compound	space group	theory	gravimetric heat capacity (T = 300 K) [J/g·K]
cubic boron arsenide	F$\bar{4}$3m	r2SCAN	0.401